Computed values

- tetragonal B2AsN [P-4m2], at p = 8 GPa: PBEsol lowest optical phonon at the zone centre (negative if imaginary) 304.3 cm⁻¹
- cubic ZrS2 (zirconium(IV) sulfide) [Fd-3m]: r²SCAN lowest optical phonon at the zone centre (negative if imaginary) 59.21 cm⁻¹, mean lattice thermal conductivity at 300 K 4.788 W/(m K), mean lattice thermal conductivity at 300 K with a single isotope of each element 4.839 W/(m K) [experimental value: ZrS2 (P-3m1): thermal conductivity 2.22 W/(m K)]
- hexagonal SrNiCuSi [P63mc]: PET-OMat-S (machine-learned potential) lowest optical phonon at the zone centre (negative if imaginary) 42.85 cm⁻¹
- tetragonal As2O2Se [I4/mmm]: optB88-vdW lowest optical phonon at the zone centre (negative if imaginary) -166.2 cm⁻¹
- cubic HfPdAgAl [F-43m]: PBEsol lowest optical phonon at the zone centre (negative if imaginary) 99.96 cm⁻¹
- Li4HCl2Br [P2/m]: PBEsol lowest optical phonon at the zone centre (negative if imaginary) -146.2 cm⁻¹, mean electronic relative permittivity 3.341, long-wavelength refractive index (mean over directions) 1.828
- rhombohedral In6BP4As3 [R3m]: PBEsol lowest optical phonon at the zone centre (negative if imaginary) 28.12 cm⁻¹
- trigonal IrTeI [P3m1]: PET-MAD-S 1.6+D3(BJ) (machine-learned potential) lowest optical phonon at the zone centre (negative if imaginary) 109.8 cm⁻¹, mean lattice thermal conductivity at 300 K 12.61 W/(m K), lattice thermal conductivity across the c axis at 300 K 18.38 W/(m K), lattice thermal conductivity along the c axis at 300 K 1.066 W/(m K), mean lattice thermal conductivity at 300 K with a single isotope of each element 12.72 W/(m K)